DD-RSH-CAM gives the Ag self-interstitial in silver tetrathioarsenate [Pmn21, no. 31] an ε(+1/-1) − Ev of 1.72 eV and an Ec − ε(+1/-1) of 0.25 eV.
HSE gives the Pb self-interstitial in 4BS (pentalead tetraoxide sulphate) an ε(+2/0) − Ev of 2.49 eV and an Ec − ε(+2/0) of 0.95 eV.
HSE predicts that N on the O site in C11H10O3 [P21, no. 4] (at (0.21, 1.0, 0.91), Wyckoff 2a) has an acceptor ionization energy (0/-1) of 1.60 eV and an Ec − ε(0/-1) of 1.05 eV.
HSE gives a C–Sn defect pair (C_Si–Sn_Si) in alpha-quartz silicon(IV) oxide (remark: the host may rearrange around C_Si–Sn_Si(-1)) an acceptor ionization energy (0/-1) of 5.83 eV and an Ec − ε(0/-1) of 1.95 eV.
HSE predicts that a Si–N defect pair (Si_Ga–N_i) in wurtzite gallium mononitride has an ε(+2/+1) − Ev of 1.03 eV, an Ec − ε(+2/+1) of 2.17 eV, an ε(+1/0) − Ev of 1.80 eV and a donor ionization energy (+1/0) of 1.40 eV.
r²SCAN with HSE06 band edges gives the P vacancy in MgBeSi2P4 [I-4, no. 82] (remark: further charges may be stable) an ε(+1/0) − Ev of 0.93 eV, a donor ionization energy (+1/0) of 1.05 eV, an acceptor ionization energy (0/-1) of 1.46 eV and an Ec − ε(0/-1) of 0.52 eV.
r²SCAN gives an interstitial Cl atom in a-SrTiO3 (site-averaged) (remark: the same calculation in HSE06 failed its lab check; a learned potential made the glass) an ε(+1/0) − Ev of 0.94 eV, an acceptor ionization energy (0/-1) of 0.52 eV and an ε(+1/-1) − Ev of 0.73 eV.
r²SCAN with HSE06 band edges gives the Se vacancy in chalcopyrite silver aluminium diselenide an ε(+2/0) − Ev of 0.77 eV, an Ec − ε(+2/0) of 1.53 eV, an acceptor ionization energy (0/-1) of 1.92 eV and an Ec − ε(0/-1) of 0.38 eV.